compound; space group; system; method; remark; result; experimental value
N; C2/m; at 1.5 GPa; HSE06+D3; -; "cell parameter along the b axis 4.623 Å; lattice constant c 3.423 Å; density 1.334 g/cm3; average nearest-neighbour interatomic distance 1.101 Å; shortest N–X distance (X in the first shell) 1.101 Å; longest center-to-vertex distance in the N coordination polyhedron 1.101 Å"; N2 (cubic, Pa-3) at ambient pressure: density 1.03 g/cm³
monoclinic sodium ozonide (NaO3); P21, #4; -; DFT (r2SCAN); doubtful: two programs disagree under PBEsol; "cell parameter along the b axis 4.092 Å; shortest O–X distance (X in the first shell) 1.340 Å; longest center-to-vertex distance in the O coordination polyhedron 1.351 Å"; -